Simulation summary

Within HSE06 hybrid DFT, K3Sc2PuS6 (C2/m) is found to have a theoretical band gap of 2.47 eV.
Cu4Zn2Si2S6TeSe (Pm) was studied in HSE06 hybrid DFT, where its theoretical band gap equals 1.62 eV.
Within r2SCAN meta-GGA, Mg8In2Ga (C2/m) is found to have a theoretical band gap of 0.00 eV.
Within HSE06 hybrid DFT, BaTe (Pm-3m) is found to have a theoretical band gap of 1.52 eV.
Within DFT-LDA, PbGe3O8 (C2/m) is found to have a theoretical band gap of 0.76 eV.
Within HSE06 hybrid DFT, C15H18O3S2 (Cc) is found to have a theoretical band gap of 3.47 eV.
Within HSE06 hybrid DFT, SrPd2AsP (I4mm) is found to have a theoretical band gap of 0.00 eV.
Within HSE06 hybrid DFT, CaEu2V2O8 (R-3m) is found to have a theoretical band gap of 1.61 eV.
Within r2SCAN+SOC, TiTa2Si2C5 (P3m1) is found to have a theoretical band gap of 0.00 eV.
SrPd2Bi (R-3m) was studied in r2SCAN+rVV10, where its theoretical band gap equals 0.00 eV.
Cs2WOF6 (Cm) was studied in HSE06 hybrid DFT, where its theoretical band gap equals 6.72 eV.
SnGe4Si (Imm2) (at 4.5 GPa) was studied in GW (G0W0 from r2SCAN), where its theoretical band gap equals 0.77 eV.